Calculated properties

formula & symmetry & theory & result \\
\hline
BrH2O2Tb & #11 & r2SCAN+rVV10 & electron effective mass along a direction 6° from [101] 0.63 m_0; electron m* (∥ b) 1.0 m_0; electron effective mass along a direction 13° from [10−1] 2.1 m_0 \\
Fm-3m PtIn2(111) on P63/m Si3N4(0001) & - & r2SCAN+rVV10 & shortest interatomic distance across the interface 2.06 angstrom; interface dipole potential -1.87 eV \\
Fr2CuCrS4 & Fddd & r2SCAN+rVV10 & V_zz(Fr) -12.5 ×10²¹ V/m²; EFG asymmetry parameter η at the Fr site 0.87; V_zz(Cu) -2.59 ×10²¹ V/m²; EFG asymmetry parameter η at the Cu site 0.32; magnitude of C_Q(Cu) 13.8 MHz; highest nuclear quadrupole resonance frequency of copper 7.00 MHz \\
SbB3O6 & C2 & r²SCAN & second-order elastic constant C46 -4.1 GPa \\